First-principles data

[MS1] Mo8Al3B (molybdenum aluminum boride) [P422, No. 89]: cell volume V (12 atoms) = 173.8 Å³, volume per atom = 14.48 Å³
[HSE06+D3] rock salt manganese selenide: cell volume V = 153.4 Å³, number of atoms in the cell = 8
[HSE] Cs2Pt (cesium platinide) [Fm-3m, No. 225]: cell volume V (Z = 4) = 559.5 Å³, volume per atom = 46.62 Å³
[GGA-PBE] β-tridymite SiO2 [P63/mmc]: cell volume V = 207.7 Å³, number of atoms in the cell = 12, volume per atom = 17.30 Å³
[HSE] CoNiB2 (cobalt nickel boride) [Amm2, No. 38]: cell volume V (Z = 2) = 61.17 Å³, volume per atom = 7.647 Å³
[PET-OMat-S (machine-learned potential)] Ba2LuAsO6 [Fm-3m, No. 225]: cell volume V = 552.5 Å³, number of atoms in the cell = 40, volume per atom = 13.81 Å³
[Stillinger-Weber (force field)] CdHgTe2 (cadmium mercury telluride) [P-4m2, No. 115]: cell volume V = 135.4 Å³, number of atoms in the cell = 4
[r²SCAN] Ta3Co7MoAl [P3m1] (remark: doubtful): cell volume V = 155.2 Å³, number of atoms in the cell = 12
[r2SCAN+rVV10] Ba5Sb2Te [Cmcm]: cell volume V (32 atoms) = 1338 Å³
[GGA-PBEsol] InGa2As2Sb [Imm2]: cell volume V (12 atoms) = 315.8 Å³
[GGA-PBEsol] intermetallic HfNbRh6 [P4/mmm, No. 123]: cell volume V = 115.8 Å³, number of atoms in the cell = 8
[DFT-LDA] Sr2IrZn [R3m]: cell volume V (hexagonal axes, Z = 3) = 354.0 Å³